crystal	space group	system	functional	result
Y3Al	Pm-3m	XPS Y 3d signal, reference: yttrium, in space group 194	DFT (r2SCAN)	Fermi-referenced E_B 155.56 eV; chemical shift of the core level -0.24 eV; core-level shift excluding final-state screening -0.13 eV; core-level shift due to final-state effects -0.11 eV
In2GeTe	I-42d	(110) surface, 6.8 Å film	DFT (LDA)	surface IP 4.78 eV
Ca6SnO8	Fm-3m	-	DFT (LDA)	hole effective mass (harmonic mean over directions) 0.962 m_e; shear modulus (VRH average) 76.03 GPa; E_VRH 187.7 GPa; stiffness matrix element C11 229.8 GPa; stiffness matrix element C12 62.02 GPa
wurtzite boron monophosphide	-	strained +4.5% in shear between [1-100] and [11-20]	PET-OMat-S (machine-learned potential)	strain energy 11.76 meV per atom; shear stress τ 7.109 GPa
Sr2In3Ge2	C2/m	-	DFT (r2SCAN)	optical reflectivity R at 450 nm 62 %; optical reflectivity R at 550 nm 62 %; optical reflectivity R at 633 nm 60 %; optical reflectivity R at 650 nm 60 %
Ti4Ir3	I4/mmm	start: r²SCAN	G0W0@r2SCAN	excited-electron lifetime at 2 eV from one-shot GW 2.9 fs; G₀W₀ IMFP for 2 eV electrons 0.9 nm; G0W0 quasiparticle lifetime of holes 2 eV below the Fermi level 7.7 fs; inelastic scattering length of holes at 2 eV in the G0W0 approximation 3.3 nm; G₀W₀ IMFP for 5 eV electrons 0.7 nm
CaSc4S6	Cmcm	-	DFT (r2SCAN)	volume-normalised absorption cross-section of a small spherical particle in water over 400–700 nm 4.9 μm²/μm³; volume-normalised absorption cross-section of a small spherical particle in water over 700–1350 nm 22 μm²/μm³
Nb3SeBr6Cl	P3m1	-	r2SCAN+rVV10	calculated E_g^dir 0.91 eV
Ti2Pt2NiCuZn2	P-4m2	neutral vacancy on the Ni sublattice (V_Ni), cell size N_atoms = 32	AM05	density of states within about 0.4 eV of the Fermi energy 0.721 states/eV per atom
Lu10CuAu	I4/mmm	uniaxially strained by +2.4% along [001]	DFT-PBEsol	lowest zone-centre optic mode frequency (negative when imaginary) 42.28 cm^-1
ScCo2Si3	C2/m	-	DFT (r2SCAN)	plasma frequency ω_p 2.77 eV; root-mean-square Fermi velocity 3.69 ×10⁵ m/s; ρ_0λ product 25.9 ×10⁻¹⁶ Ω m²; ħω_p,min 1.54 eV; Drude plasma energy (maximum over directions) 4.17 eV; ρ_0λ along the best axis 12.4 ×10⁻¹⁶ Ω m²
AmI3O9	P21/c	-	DFT (r2SCAN)	Am-site μ_spin magnitude (incl. SOC) 5.29 μ_B; net spin magnetic moment including spin–orbit interaction 5.83 μB per formula unit
Pt3GaO8	R-3m	-	r2SCAN+rVV10	color coordinate L* 52; colour parameter a* -1; b* -7; chroma (C*_ab) 7
RbCdVBr6	C2	-	r2SCAN+U+rVV10 shifted to the HSE06 gap	static index of refraction (electronic only) 1.83; high-frequency dielectric constant ε_∞ 3.36; n(589 nm) 1.89; long-wavelength birefringence 0.039; 589 nm birefringence 0.053; Abbe number (ν_d) 16
Sm(CN2)Cl	P21/m	-	DFT (r2SCAN)	hole mass 15° off the a-axis 1.4 m_e; m_h* (∥ b) 5.8 m_e; hole effective mass at 15° from the normal to the ab plane 8.4 m_e
PdN2F3	C2/m	-	r2SCAN+rVV10 and HSE06	static dielectric constant κ 4.2